Q: What does r2SCAN with spin-orbit coupling give for In2AlAsTe3 [Pm]?
A: The Rashba coefficient of the valence edge in r2SCAN is 0.77 eV Å and the valley splitting of the valence edge in r2SCAN is 0.000 meV.

Task: estimate the SCC-DFTB (tight binding) result for hexagonal diamond silicon [P63/mmc] (under biaxial strain of +2% in the (0001) plane).
Answer: energy relative to the unstrained cell 11.11 meV/atom and mean in-plane stress, positive in tension 4.252 GPa